Calculated properties

CaYAuSn in #216
functional: r2SCAN
hull distance: 69 meV/atom
cohesive energy: 4.04 eV per atom
Fermi-level density of states: 0.31 per eV per atom
band-structure Sommerfeld coefficient γ_band: 2.88 mJ/(mol K²)
density: 7.27 g/cm^3
formation energy with SOC: -0.818 eV per atom

UCoGa in #189
functional: r2SCAN
hull distance: 0.0 meV/atom
cohesive energy: 4.67 eV per atom
Fermi-level density of states: 0.68 per eV per atom
band-structure Sommerfeld coefficient γ_band: 4.80 mJ/(mol K²)
density: 12.2 g/cm^3
formation energy with SOC: -0.359 eV per atom
expt.: Sommerfeld coefficient = 39.9 mJ/(mol K²) (ZrNiAl type, low-temperature C/T, lowest T or extrapolated to 0 K), density = 11.96 g/cm³ (300 K)

Sr2SSe in R-3m
functional: PBEsol
lowest Γ-point phonon frequency excluding acoustic modes (imaginary reported as negative): 103.1 1/cm
orientation-averaged linear thermal expansion coefficient α_L(300 K): 13.76 10⁻⁶/K
in-plane (⊥ c) coefficient of linear thermal expansion at room temperature: 14.00 10⁻⁶/K
CTE ∥ c at room temperature: 13.29 10⁻⁶/K
macroscopic Grüneisen parameter at room temperature: 1.438
C_p at room temperature: 97.56 J/(mol K)

Mg2MnCr3S8 in #166
functional: r2SCAN
hull distance: 26 meV/atom
cohesive energy: 4.11 eV per atom
Fermi-level density of states: 0.20 per eV per atom
band-structure Sommerfeld coefficient γ_band: 6.7 mJ/(mol K²)
density: 3.22 g/cm^3

Ti4Nb2In2C in #139
functional: r2SCAN
hull distance: 75 meV/atom
cohesive energy: 5.26 eV per atom
Fermi-level density of states: 0.66 per eV per atom
band-structure Sommerfeld coefficient γ_band: 13.95 mJ/(mol K²)
density: 6.87 g/cm^3

LaRu2SiAs in #107, biaxially strained by -1% in the (001) plane
functional: PBEsol+DMFT
linear specific heat coefficient γ: 5.205 mJ/(mol K²)

Ca3Co4Sn13 in #223
functional: r2SCAN
constant-volume heat capacity at 50 K: 216 J/(mol K)
constant-volume heat capacity at 100 K: 374 J/(mol K)
constant-volume heat capacity at 200 K: 460 J/(mol K)
constant-volume heat capacity at 298 K: 480 J/(mol K)
constant-volume heat capacity at 600 K: 494 J/(mol K)
constant-volume heat capacity at 1000 K: 498 J/(mol K)

BaTaSbO6 in #163
functional: r2SCAN
entropy of lattice vibrations at 50 K: 23.4 J/(mol K)
entropy of lattice vibrations at 100 K: 63.9 J/(mol K)
entropy of lattice vibrations at 200 K: 136.8 J/(mol K)
entropy of lattice vibrations at 298 K: 198.0 J/(mol K)
entropy of lattice vibrations at 600 K: 332.1 J/(mol K)
entropy of lattice vibrations at 1000 K: 441.0 J/(mol K)

CuAl5 in #123
functional: r2SCAN
hull distance: 50 meV/atom
cohesive energy: 3.70 eV per atom
Fermi-level density of states: 0.35 per eV per atom
band-structure Sommerfeld coefficient γ_band: 4.98 mJ/(mol K²)
density: 3.65 g/cm^3

Ni2Pd3 in #164, double counting: fixed, bands: r2scan, kelvin: 600
functional: r2SCAN+DMFT at 600 K with a fixed double counting
DMFT magnetic-ion character of the band-edge states (lesser of the two edge values, 0 if there is no gap or a broad band defines it): 0.00 %
electronic heat capacity coefficient by DMFT: 68.0 mJ/(mol K²)

CuAsTe3 in #36
functional: r2SCAN+rVV10
entropy of lattice vibrations at 50 K: 43.0 J/(mol K)
entropy of lattice vibrations at 100 K: 100.0 J/(mol K)
entropy of lattice vibrations at 200 K: 176.5 J/(mol K)
entropy of lattice vibrations at 298 K: 224.5 J/(mol K)
entropy of lattice vibrations at 600 K: 310.5 J/(mol K)
entropy of lattice vibrations at 1000 K: 374.0 J/(mol K)

CaIrZn11 in #12
functional: r2SCAN
hull distance: 33 meV/atom
cohesive energy: 2.17 eV per atom
Fermi-level density of states: 0.36 per eV per atom
band-structure Sommerfeld coefficient γ_band: 11.0 mJ/(mol K²)
density: 7.89 g/cm^3
formation energy with SOC: -0.217 eV per atom